DFT results

Crystal & Space group & Case & Method & Remark & Calculated band gap [eV] & experimental value \\
\hline
Hf3Nb4N7 & C2/m & - & HISS & - & 0.00 & - \\
VWFe2Co8 & P-4m2, no. 115 & - & PBEsol & doubtful & 0.00 & - \\
HfTiSe3 & Pnma & no spin & r2SCAN+rVV10 & - & 0.00 & - \\
Ta5NbMo6 & Immm, no. 71 & -4.5% biaxial strain in the (100) plane & PBEsol & - & 0.00 & - \\
Sc2In2YN5 & R-3m, no. 166 & - & MN12-SX & - & 1.85 & - \\
K3Mo2Br9 & P6_3/m, no. 176 & - & HSE06 & - & 3.29 & - \\
Ag2ZnIn2S5 & Cm, no. 8 & - & HSE06 & - & 1.24 & - \\
K4Pd2TeSe3 & Cm & - & HSE06 & - & 1.42 & - \\
CaYPt2 & P4/mmm, no. 123 & +0.75% uniaxial strain along [001] & HSE06 & - & 0.00 & - \\
Ti2AlC MAX phase & P6_3/mmc, no. 194 & +4.5% biaxial strain in the (10-10) plane & HSE03 & - & 0.00 & unstrained Ti2AlC (MAX phase, P63/mmc): band gap 0 eV (a metal, no gap) \\
LaNiO6Br & P312 & spins 120° spiral & r2SCAN & - & 1.09 & - \\
RbNaTl2BrCl3 & Pm, no. 6 & - & RS-DDH & - & 5.34 & - \\
(NH4)2PtCl6 & Fm-3m, no. 225 & - & HSE06 & - & 3.02 & - \\
Fr2RbLaF6 & Fm-3m, no. 225 & - & HSE06 & - & 7.40 & - \\
Mn5(AsO4)3Cl & P6_3/m, no. 176 & - & HSE06 & - & 3.49 & - \\
BaPbNiF6 & P3, no. 143 & - & r2SCAN+U & - & 5.06 & - \\